Simulation summary

| Compound | Space group | Method | Result |
|---|---|---|---|
| Na₃Ti₂VO₆ | P1̄ | r²SCAN+U | cell volume 258.0 Å³; number of formula units Z 2 |
| Mg₂NiO₃ | P3̄m1 | MACE-MPA-0 (machine-learned potential) | unit cell volume 58.18 Å³; number of atoms in the cell 6 |